Calculations on V$_3$NbRu$_2$ in P4/mmm, No. 123 with LDA yield a unit-cell volume of 81.36 Å³ and a number of atoms in the cell of 6.
With r2SCAN, we obtain for TaVCoB$_5$ in Amm2, No. 38 a unit-cell volume (Z = 4) of 266.2 Å³ and a volume per atom of 8.320 Å³.